{"compound": "SrCuAl3 intermetallic", "space_group": "I4mm, tetragonal", "method": "isotropic Eliashberg theory in r²SCAN", "superconducting temperature by isotropic Eliashberg theory in r2SCAN [K]": 0.0}